## TaVB4 [#191]
PBEsol+DMFT results
electronic heat capacity coefficient: 6.948 mJ/(mol K²)

## ZrWMoN2 [Cc], (010) surface, 7.8 Å film
PBEsol+DMFT results
electronic heat capacity coefficient: 5.880 mJ/(mol K²)

## Rh3PdPt2O6 [#12]
PBEsol+DMFT results
electronic heat capacity coefficient: 4.87 mJ/(mol K²)

## KCo2S2 [#139]
PBEsol+DMFT results
electronic heat capacity coefficient: 76.75 mJ/(mol K²)

## Co4Ni(100) surface [#12], film 3.5 angstroms in thickness
PBEsol+DMFT results
electronic heat capacity coefficient: 219.10 mJ/(mol K²)

## Ti2PtAl3(10-10) surface [#194], film 8.9 angstroms in thickness
PBEsol+DMFT results
electronic heat capacity coefficient: 21.354 mJ/(mol K²)

## BaIrRhO6 [#149], ε_[0001] = +0.5%, uniaxial
PBEsol+DMFT results
electronic heat capacity coefficient: 8.136 mJ/(mol K²)

## L10 AgPd [P4/mmm], 1 + 1 superlattice
PBEsol+DMFT results
electronic heat capacity coefficient: 1.608 mJ/(mol K²)

## Co2Pt2Ni3 [I4/mmm]
PBEsol+DMFT results
electronic heat capacity coefficient: 191.38 mJ/(mol K²)

## B20 manganese monosilicide (MnSi) [#198], biaxially strained by -0.5% in the (110) plane
PBEsol+DMFT results
electronic heat capacity coefficient: 10.848 mJ/(mol K²)
experiment: unstrained MnSi (P213): Sommerfeld coefficient = 38 mJ/(mol K²) (early sample of moderate quality, heat capacity)

## TiCoGe [#189]
PBEsol+DMFT results
electronic heat capacity coefficient: 8.403 mJ/(mol K²)

## Hf2TiW3C2 [#156]
PBEsol+DMFT results
electronic heat capacity coefficient: 19.776 mJ/(mol K²)

## NaNiO2 [P21/c]
PBEsol+DMFT results
electronic heat capacity coefficient: 38.504 mJ/(mol K²)

## DyFe4Si2 [P42/mnm]
PBEsol+DMFT results
electronic heat capacity coefficient: 58.660 mJ/(mol K²)

## cubic niobium carbide (NbC)
PBEsol+DMFT results
electronic heat capacity coefficient: 1.850 mJ/(mol K²)
experiment: Sommerfeld coefficient = 2.6 mJ/(mol K²) (low-temperature specific heat)

## BaRuAs [P4/nmm], -1% biaxial strain in the (001) plane
PBEsol+DMFT results
electronic heat capacity coefficient: 5.787 mJ/(mol K²)

## MnRuAl [#129]
PBEsol+DMFT results
electronic heat capacity coefficient: 9.447 mJ/(mol K²)

## ScTi2Fe3 [#123]
PBEsol+DMFT results
electronic heat capacity coefficient: 13.050 mJ/(mol K²)

## CuTi2Te4 [C2/m]
PBEsol+DMFT results
electronic heat capacity coefficient: 17.066 mJ/(mol K²)

## Ba2Fe2Rh2SbAs3 [#5]
PBEsol+DMFT results
electronic heat capacity coefficient: 20.19 mJ/(mol K²)

## Zr2VSSe5 [P3m1]
PBEsol+DMFT results
electronic heat capacity coefficient: 84.969 mJ/(mol K²)

## Y2Ir2Co [Immm], at 10 GPa
PBEsol+DMFT results
electronic heat capacity coefficient: 37.100 mJ/(mol K²)

## Cr2B3 [Cmcm]
PBEsol+DMFT results
electronic heat capacity coefficient: 10.595 mJ/(mol K²)

## Ni2Ag2SnSb [#99]
PBEsol+DMFT results
electronic heat capacity coefficient: 7.956 mJ/(mol K²)